GaTlO2 (Ima2) was studied in r2SCANh, where its calculated minimum vertical gap between the valence and conduction bands equals 3.48 eV, its calculated energy gap including spin-orbit interaction equals 3.14 eV, its density ρ equals 8.13 g/cc and its energy relative to competing phases equals -16 meV per atom.
Within r2SCAN+rVV10, KGe3AsP2 (Pmc21) is found to have an energy above the convex hull of 14 meV per atom, a cohesive energy of the solid of 3.57 eV atom⁻¹ and a density ρ of 3.66 g/cc.
Fe2TlKBr8 (P-1) was studied in r2SCAN+U+rVV10, where its max. atomic-sphere spin moment m_s equals 3.89 μB.
Within DFT (PBEsol), Nb2YGe2 (I4/mmm) is found to have a calculated energy gap of 0.00 eV.
Within DFT (r2SCAN), CoTa4Ge (Cmme) is found to have a bulk modulus B_0 of 222 GPa.
The Al vacancy (VAl) in alumotantite (aluminum orthotantalate) was studied in hybrid DFT (HSE06), where its (+/3+) level relative to the valence band maximum equals 0.84 eV, its (+/3+) level's depth below the conduction band minimum equals 4.12 eV, its (0/+) level relative to the valence band maximum equals 0.89 eV and its (0/+) level's depth below the conduction band minimum equals 4.06 eV.
ZnPt3Sr2Sb4 (P-4m2) was studied in DFT (r2SCAN), where its nearest-neighbour Pt–Sb distance equals 2.64 angstrom, its nearest-neighbour Zn–Sb distance equals 2.74 angstrom and its nearest-neighbour Sr–Sb distance equals 3.52 angstrom.
MoScO2 (C2/c) was studied in r2SCAN+U, where its EFG V_zz (Sc) equals 3.60 ×10²¹ V/m², its asymmetry parameter of the electric field gradient at Sc equals 0.17, its abs(C_Q) for Sc equals 19.1 MHz, its max. NQR freq. (Sc) equals 4.09 MHz, its EFG V_zz (Mo) equals -17.4 ×10²¹ V/m² and its asymmetry parameter of the electric field gradient at Mo equals 0.08.
Within EAM (force field), Ni3Co2W2 (Cmmm) is found to have a volume of 12.7 Å³/atom.
Within r2SCAN+rVV10 and r2SCAN, Ba4SbAsO (I4mm) is found to have an electron Fröhlich coupling constant of 1.23, an E_b (electron polaron) of 26 meV, a polaron-renormalized electron effective mass of 0.33 m_e, a hole Fröhlich coupling constant of 1.50, a hole polaron binding energy of 32 meV and a h⁺ polaron eff. mass of 0.52 m_e.
Within DFT (r2SCAN), Ca5Al6O14 (Cmc21) is found to have a ferroelectric switching barrier (upper bound) of 301 meV per atom, an upper limit on the depth of the polar energy well of 99.9 meV per atom and an E_nonpolar − E_polar of 99.9 meV per atom.
Within HSE06 with spin–orbit coupling, hole-type charge carriers in orthorhombic barium disilicate is found to have a Seebeck coefficient α for a doping density of 1e+18/cm³ at 900 K of 845 uV/K, a Seebeck coefficient α for a doping density of 1e+19/cm³ at 900 K of 647 uV/K, a Seebeck coefficient α for a doping density of 1e+20/cm³ at 900 K of 448 uV/K and a Seebeck coefficient α for a doping density of 1e+21/cm³ at 900 K of 249 uV/K.
Within DFT (r2SCAN), a (111)-oriented surface of In4GeS4 (Pa-3) is found to have a surface formation energy of 0.58 J m-2.
Within hybrid DFT (HSE06), GaAg4Y (Cmmm) (remark: doubtful: it includes the strain energy of another functional's geometry) is found to have an E_f of -0.21 eV atom⁻¹.
NiPd2CoFe2 (P4mm) was studied in DFT (r2SCAN), where its magnetic moment per atom equals 1.58 μB per atom.
Within r2SCAN+rVV10 with HSE06 band edges, In replacing Cd (InCd) in Cd7MgTe8 (F-43m) (4b site (0.5, 0.5, 0.5), under growth conditions most favorable to the defect) is found to have a defect formation energy ΔH_D,q (q = +1, E_F = E_V) of -0.88 eV, a defect formation energy ΔH_D,q (q = 0, E_F = E_V) of 0.86 eV and a defect formation energy ΔH_D,q (q = -1, E_F = E_V) of 2.65 eV.
A (001)-oriented surface of Ba2P2TeO9 (P-1) (outermost layer O, subsurface Ba) was studied in DFT (r2SCAN), where its energy of filled surface states above the top of the valence band equals 0.52 eV and its mean tensile surface stress (τ_11 + τ_22)/2 equals 1.1 N/m.
Within r2SCAN+SOC, a (11-20)-oriented surface of Zn4RhIrSi2 (P-6m2) (8.1 Å thin film) is found to have a density of states N(E) averaged over approximately E_F ± 0.2 eV of 0.265 states/eV per atom.
Ir6NiGa5 (Immm) was studied in DFT (PBEsol), where its polycrystalline P-wave velocity equals 4.767 km s⁻¹, its polycrystalline shear wave velocity equals 2.273 km s⁻¹ and its Debye characteristic temperature from elastic data equals 319.9 K.
Within DFT (r2SCAN), AlZr3Mg (Cmcm) is found to have a reflectance (λ = 450 nm) of 53 %, a reflectance (λ = 550 nm) of 58 %, a reflectance (λ = 633 nm) of 57 % and a reflectance (λ = 650 nm) of 57 %.
Within DFT (r2SCAN), Al3PdY2 (P63/mmc) is found to have an E_f of -0.73 eV atom⁻¹.
Within N12, a (10-10)-oriented surface of NiMoAs (P-62m) (20.6 Å thin film) is found to have a density of states N(E) averaged over approximately E_F ± 0.2 eV of 0.795 states/eV per atom.
Within DFT (LDA), VLi2KO4 (I-42m) (at p = 2.5 GPa) is found to have an average ε_∞ of 3.304, a static refractive index n(0) averaged over directions of 1.818 and an extraordinary minus ordinary refractive index of 0.046.
The S vacancy (VS) in ZnCa2BaS4 (Cmcm) (on the 4a site, fractional coordinates 0, 0, 0) was studied in r2SCAN with HSE06 band edges (remark: further charges may be stable; The perfect crystal gains by a distortion that a defect or a carrier set off in another calculation, so it is probably unstable at 0 K, and these numbers are for the undistorted form), where its ZPL for capture of a valence-band hole (initial charge state +1) equals 2.18 eV, its E_rel (h⁺ capture at q = +1) equals 0.63 eV, its mean phonon energy ħω for hole capture at q = +1 equals 27 meV, its lower limit of the Huang-Rhys parameter for hole capture at q = +1 equals 23.8, its ΔE_b (classical, nonradiative hole capture, q = +1) equals 0.94 eV and its emission peak energy for radiative hole capture in charge state +1 equals 1.54 eV.